r²SCAN gives zinc-blende BePo (space group #216) (remark: signs depend on the cell's orientation) a piezoelectric strain constant d14 of -7.3 pC/N.
r2SCAN+rVV10 and r2SCAN predicts that AgAlP2Se6 (space group #5) (remark: signs depend on the cell's orientation) has a piezoelectric strain constant d34 of 1.9 pC/N and a piezoelectric strain constant d36 of -0.1 pC/N.
r²SCAN predicts that BaGeB2S6 (space group #1) (remark: signs depend on the cell's orientation) has a piezoelectric strain constant d21 of -0.7 pC/N, a piezoelectric strain constant d22 of 1.8 pC/N, a piezoelectric strain constant d23 of 0.5 pC/N, a piezoelectric strain constant d24 of -9.6 pC/N, a piezoelectric strain constant d25 of -0.2 pC/N and a piezoelectric strain constant d26 of 20.2 pC/N.
r2SCAN+rVV10 and r2SCAN predicts that ordered Hg0.25Cd0.75Se (space group #31) (remark: signs depend on the cell's orientation) has a piezoelectric strain constant d15 of 14.4 pC/N, a piezoelectric strain constant d24 of 14.2 pC/N, a piezoelectric strain constant d31 of 4.5 pC/N, a piezoelectric strain constant d32 of 4.7 pC/N and a piezoelectric strain constant d33 of -8.3 pC/N.